Calculated properties

According to PBEsol+DMFT, FeBaN<sub>3</sub> (space group Pmc2<sub>1</sub>, No. 26) has an electronic heat capacity coefficient γ of 8.180 mJ/(mol K²).
According to r2SCAN, harmonic, BiAlB<sub>2</sub>O<sub>6</sub> (space group C2, No. 5) has a ratio of the lowest phonon gap's upper edge to its lower (1 if there is no gap) by r2SCAN of 1.02, a zero-point energy by r2SCAN of 100.6 meV per atom and a vibrational entropy at 298 K by r2SCAN of 177 J/(mol K).
At the r2SCAN level, La4Ni3C5 (space group C2/m) shows an energy above hull of 0.0 meV/atom, a cohesive energy of 5.97 eV/atom, a states at Fermi level of 0.48 per eV per atom, an unenhanced Sommerfeld coefficient of 13.6 mJ/(mol K²) and a density of 6.51 g/cm³.
According to PBEsol+DMFT, PtNb<sub>2</sub>Ta<sub>3</sub> (space group Cmmm, No. 65) has an electronic heat capacity coefficient γ of 11.028 mJ/(mol K²).